Calculated properties

CsLaNb2O7 (#123) by r2SCAN => unit cell volume (11 atoms) 172.9 Å³
W2Pt2AgAu (Imma) by r2SCAN => unit cell volume 387.1 Å³, number of formula units Z 4, volume per atom 16.13 Å³
HfNiH3 (#62) by r2SCAN => unit cell volume 152.8 Å³, number of formula units Z 4
Sc3SnC2 (#194) by SevenNet-l3i5 (machine-learned potential) => unit cell volume 200.0 Å³, number of atoms in the cell 12, volume per atom 16.66 Å³
ordered Hf0.5Zr0.5O2 (#115) by PET-OMat-S (machine-learned potential) => unit cell volume 68.40 Å³, number of atoms in the cell 6
chalcopyrite MgSiP2 by r2SCAN => unit cell volume 333.7 Å³, number of atoms in the cell 16, volume per atom 20.86 Å³
AgInSe2 (#156) by r2SCAN => unit cell volume 113.6 Å³, number of formula units Z 1, volume per atom 28.40 Å³
PdRu2O5 (#31) by r2SCAN => unit cell volume (Z = 2) 174.1 Å³
CmPd2 (Fd-3m) by r2SCAN (remark: not the ground state) => unit cell volume (24 atoms) 456.9 Å³
RuRh2In2Ga (#139) by PBEsol => unit cell volume (24 atoms) 366.8 Å³
2H-WSSe by PBE+D3(BJ) => unit cell volume (6 atoms) 111.3 Å³
Mg5In2Sn2 (#12) by r2SCAN => unit cell volume (Z = 2) 434.1 Å³
beta-BaZrF6 by r2SCAN => unit cell volume (Z = 4) 480.0 Å³, volume per atom 15.00 Å³
Ta2Re3Si4 (#14) by r2SCAN => unit cell volume (Z = 2) 260.3 Å³, volume per atom 14.46 Å³
InTe (R-3m) by rVV10 => unit cell volume (hexagonal axes, Z = 6) 448.2 Å³
HfCl3 (#162) by LDA => unit cell volume (8 atoms) 174.5 Å³
GeTe (#36) by r2SCAN+rVV10 => unit cell volume (8 atoms) 227.2 Å³, volume per atom 28.40 Å³
MgWO4 (#216) by r2SCAN+U => unit cell volume (24 atoms) 627.6 Å³
Hf2NbAg (#123) by r2SCAN => unit cell volume (Z = 1) 78.95 Å³
Cd4BeSTe4 (#8) by HSE06 => unit cell volume 612.0 Å³, number of formula units Z 2
Co6LiZnGa4 (#139) by HISS => unit cell volume (24 atoms) 267.0 Å³
GeSi13C14 (Pmm2) by r2SCAN+rVV10 => unit cell volume 291.5 Å³, number of formula units Z 1, volume per atom 10.41 Å³
AlSb (#136) by r2SCAN => unit cell volume 248.6 Å³, number of atoms in the cell 8
Li4TeO5 (I4/m) by r2SCAN => unit cell volume 183.4 Å³, number of atoms in the cell 20